Within MACE-MPA-0 (machine-learned potential), Ag2Cu3Ni (P-3m1) is found to have a wavenumber of the lowest-lying optical phonon at the Brillouin zone centre (negative if imaginary) of 46.01 cm^-1.
AuLaSe2 (Pnnm) was studied in WC, where its wavenumber of the lowest-lying optical phonon at the Brillouin zone centre (negative if imaginary) equals 11.73 cm^-1.
MgHgTh2N4 (Pmm2) was studied in HSE06 hybrid DFT, where its wavenumber of the lowest-lying optical phonon at the Brillouin zone centre (negative if imaginary) equals 50.22 cm^-1.
Nb5Ag (Cmmm) (+1.5% uniaxial strain along [100]) was studied in r2SCAN meta-GGA, where its wavenumber of the lowest-lying optical phonon at the Brillouin zone centre (negative if imaginary) equals 93.92 cm^-1.
Within r2SCAN meta-GGA, CaScZn4 (Pmmm) (+2% biaxial strain in the (001) plane) is found to have a wavenumber of the lowest-lying optical phonon at the Brillouin zone centre (negative if imaginary) of 86.24 cm^-1.
SnLa2PbO6 (R3) was studied in HSE06 hybrid DFT, where its wavenumber of the lowest-lying optical phonon at the Brillouin zone centre (negative if imaginary) equals 82.80 cm^-1.
Within PET-OMat-S (machine-learned potential), Bi2MgSr2 (Cmc2_1) is found to have a wavenumber of the lowest-lying optical phonon at the Brillouin zone centre (negative if imaginary) of 44.61 cm^-1.
CaBaSeTe (R3m) was studied in PET-MAD-S 1.6 (machine-learned potential), where its wavenumber of the lowest-lying optical phonon at the Brillouin zone centre (negative if imaginary) equals 86.40 cm^-1.